Simulation summary

HSE06 hybrid DFT predicts that spinel mercury chromium sulfide has a calculated E_gap of 1.01 eV. As measured, HgCr2S4 (Fd-3m) has an optical gap of 1.4 eV (spinel, 298 K).
HSE06 hybrid DFT predicts that Cs3Cd2GeCl9 [P-3m1, #164] has a calculated E_gap of 2.49 eV.
r2SCAN meta-GGA predicts that Rh7Ir4Pt [P-1, #2] has a calculated E_gap of 0.00 eV.
r2SCAN+rVV10 predicts that sodium monouranate [P2/m, #10] has a calculated E_gap of 1.52 eV.
HSE06 hybrid DFT gives Zr2HfNbSe8 [C2/m, #12] (biaxial ε_∥ = +1%, (100) plane) a calculated E_gap of 0.00 eV.
HSE06 hybrid DFT gives Ti2Nb2CrN5 [R-3m, #166] (R-3m-ordered, unlike-pair fraction 14%) a calculated E_gap of 0.00 eV.
DFT-LDA predicts that ZnBeSeTe [P3m1, #156] has a calculated E_gap of 1.20 eV.
DD-RSH-CAM with spin-orbit coupling predicts that Li4CuGaSe4 [P2_1/m, #11] has a calculated E_gap of 3.16 eV.
DFT-LDA predicts that TiMoMgC [P6_3mc, #186] has a calculated E_gap of 0.00 eV.
PBEsol+DMFT predicts that VC [P-6m2] has a calculated E_gap of 0.00 eV. As measured, VC (NaCl type, Fm-3m) has a band gap of 0 eV (a metal, no gap).
r2SCAN meta-GGA gives VRuRhGe [I-4m2, #119] a calculated E_gap of 0.00 eV.
HSE06 hybrid DFT predicts that SrPH [R3m, #160] has a calculated E_gap of 1.55 eV.
HSE06 hybrid DFT predicts that Cu3Bi [P-3m1, #164] has a calculated E_gap of 0.00 eV.
HSE06 hybrid DFT gives Ba2PdO3 [Immm] a calculated E_gap of 1.68 eV.
r2SCAN+rVV10 predicts that C18H38N4O7 [C2, #5] has a calculated E_gap of 5.18 eV.
DFT-LDA gives KNaCdSn [F-43m, #216] a calculated E_gap of 0.00 eV.